Calculated properties

According to DFT-PBEsol, AuTaBr6 (R-3) (at 2 GPa) has a mean electron mass of 0.94 m_e. According to r²SCAN+rVV10, LiPtCl4 (C2/c) has a mean electron mass of 17.00 m_e. According to r²SCAN+U, Sr2NbWO6 (Fm-3m) has a mean electron mass of 0.67 m_e. According to HSE06+D3(BJ), C10F4N4S4 (P21/c) has a mean electron mass of 4.63 m_e. According to r²SCAN+rVV10, KSbSeS (C2) has a mean electron mass of 0.51 m_e. At the r²SCAN+U level, Sr2NbVO6 (C2/m) shows a mean electron mass of 0.88 m_e. According to r²SCAN+D4, delafossite LaCuO2 (R-3m) ((10-10) plane strained biaxially by -1.6%) has a mean electron mass of 0.69 m_e. According to DFT (r2SCAN), Na2PmHoS4 (P2/m) has a mean electron mass of 0.58 m_e.